Simulation summary

Crystal; Symmetry; Theory; Plasma frequency [eV]; Rms Fermi velocity [×10⁵ m/s]; Resistivity times mean free path [×10⁻¹⁶ Ω m²]; Lowest plasma frequency [eV]; Highest plasma frequency [eV]; Resistivity times mean free path along best axis [×10⁻¹⁶ Ω m²]
SrSi6; Cmcm; r²SCAN; 4.53; 7.76; 20.6; 2.16; 7.10; 9.22